Formula  Space group  Functional  Total spin moment per formula unit [μB]
(OF2)(PF5)  P21  r²SCAN+rVV10  0.00